First-principles data

formula  functional  remark  TO phonon frequency at Γ [cm^-1]
perovskite YFO  r2SCAN+D3  the highest polar mode's  551